## Pb2HgI2Cl2 in Cm
vdW-DF2 results
unit cell volume: 585.9 Å³
number of atoms in the cell: 14

## Bi6NbO12 in R-3
DFT (PBEsol) results
cell volume V (hexagonal axes, 57 atoms): 849.2 Å³
volume per atom: 14.90 Å³